First-principles data

When tetragonal PdPtFeV in I-4m2 is calculated with PBEsol (remark: doubtful), the min. optical phonon freq. at Γ (imag. as negative) is 134.5 cm-1.
We ran HSE06 + spin-orbit coupling on LaY2In3Te6 in C2/m and found that its undoped σ/τ along the least conducting axis at room temperature is 0.0092 ×10¹⁸ per Ω m s, its undoped σ/τ along the least conducting axis at 600 K is 0.36 ×10¹⁸ per Ω m s and its undoped σ/τ along the least conducting axis at 900 K is 1.5 ×10¹⁸ per Ω m s.
When the (102) face of monoclinic CsI4 in P2_1/c (I-terminated, with CsI beneath) is calculated with r2SCAN+rVV10, the tensile surface stress τ averaged over in-plane directions is 0.0 N/m.
We ran r²SCAN on tetragonal Rh2HfSc in P4/mmm and found that its N_3d(EF) of Sc in states/(eV·Sc atom) is 0.56, its N_5d(EF) of Hf in states/(eV·Hf atom) is 0.66 and its N_4d(EF) of Rh in states/(eV·Rh atom) is 0.63.
We ran r²SCAN on monoclinic Y4N2S3 in C2/m and found that its root-mean-square displacement of Y along one axis at 298 K is 0.072 angstrom, its root-mean-square displacement of N along one axis at 298 K is 0.078 angstrom and its root-mean-square displacement of S along one axis at 298 K is 0.086 angstrom.
We ran r2SCAN+rVV10 on Tl4SeS2 in Cmcm and found that its computed energy gap is 0.00 eV.
We ran rev-vdW-DF2 on orthorhombic PbS in Cmcm (remark: doubtful) and found that its average electron effective mass is 0.17 m0. As measured, PbS (halite, Fm-3m) has an electron mass of 0.16 m_e.
We ran r2SCAN+rVV10 on tetragonal BiYOS2 in P4/nmm and found that its mean net atomic charge of Y from Bader analysis is 2.19 e, its mean net atomic charge of Bi from Bader analysis is 1.33 e, its mean net atomic charge of O from Bader analysis is -1.41 e and its mean net atomic charge of S from Bader analysis is -1.06 e.
We ran r2SCAN + spin-orbit coupling on CoRu2Ga3 in P4/mmm and found that its μ_orb of Co (spins ∥ c) is 0.047 Bohr magnetons and its μ_orb of Ru (spins ∥ c) is 0.002 Bohr magnetons.
When a-Fe-B-Mo-Al (15 at.% B, 10 at.% Mo and 8 at.% Al, balance Fe) is calculated with r²SCAN (remark: a learned potential made the glass), the constant-volume specific heat (harmonic approximation, 100 K) is 0.228 kJ/(kg K), the constant-volume specific heat (harmonic approximation, 150 K) is 0.320 kJ/(kg K), the constant-volume specific heat (harmonic approximation, 200 K) is 0.374 kJ/(kg K), the constant-volume specific heat (harmonic approximation, 250 K) is 0.407 kJ/(kg K), the constant-volume specific heat (harmonic approximation, 300 K) is 0.428 kJ/(kg K) and the constant-volume specific heat (harmonic approximation, 400 K) is 0.452 kJ/(kg K).
We ran r2SCAN+rVV10 on the (01-12) face of rhombohedral ScYO3 in R-3 and found that its surface energy is 1.41 J m-2.
When Mg2HfNi9 in R-3m is calculated with r²SCAN, the Mg-site Vzz is 0.11 ×10²¹ V/m², the EFG asymmetry parameter η at the Mg site is 0.00, the magnitude of the Mg quadrupole coupling constant is 0.520 MHz, the highest ν_NQR(Mg) is 0.156 MHz, the Hf-site Vzz is 22.5 ×10²¹ V/m² and the EFG asymmetry parameter η at the Hf site is 0.00.
We ran HSE06+D3 on ZnPt17S36 in P2/m and found that its formation enthalpy is -0.40 eV atom⁻¹.
When tetragonal Sn4Au3CuBa2 in P-4m2 is calculated with r²SCAN, the real permittivity ε′ at 633 nm is -3.0 and the imaginary permittivity ε″ at 633 nm is 12.
We ran r²SCAN on monoclinic ZrRb2Si2O7 in P2_1/m and found that its b-axis hole mass mh,b is 1.4 m0, its hole effective mass along [101] is 2.1 m0 and its hole mass mh at 14 degrees from [10−1] is 34 m0.
We ran HSE06 + spin-orbit coupling on GaAs0.625Sb0.375/In0.5Ga0.5As0.875Sb0.125 on In0.375Al0.625As(001) and found that its Ec(In0.5Ga0.5As0.875Sb0.125) - Ec(GaAs0.625Sb0.375) is -0.390 eV, its Ev(GaAs0.625Sb0.375) - Ev(In0.5Ga0.5As0.875Sb0.125) is 0.104 eV, its computed bandgap of GaAs0.625Sb0.375 is 0.766 eV and its computed bandgap of In0.5Ga0.5As0.875Sb0.125 is 0.481 eV.